First-principles data

When ZrTbSb (space group #139) is calculated with DFT (PBEsol) (remark: 4f moments left out), the net magnetic moment per f.u. is 0.00 μB.
When VBi2Te5 (space group #123) is calculated with r²SCAN+rVV10, the magnetic moment is 2.97 μB/formula unit.
When Ca2MnGe2 (space group C2/m) is calculated with r2SCAN meta-GGA, the total spin moment per formula unit is 0.00 μB.
When CoFeNbSi (space group #216) is calculated with DFT-LDA (remark: another spin order may be lower), the net moment is 1.95 μB/formula unit.